[DFT (PBEsol)] B2 cobalt aluminide, under +3.6% shear between [110] and [001]: lowest Γ-point phonon frequency excluding acoustic modes (imaginary reported as negative) = 314.5 1/cm
[MACE-MPA-0 (machine-learned potential)] NbMoN (P4/nmm), +2% biaxial strain in the (001) plane, other dimensions held: lowest Γ-point phonon frequency excluding acoustic modes (imaginary reported as negative) = 84.40 1/cm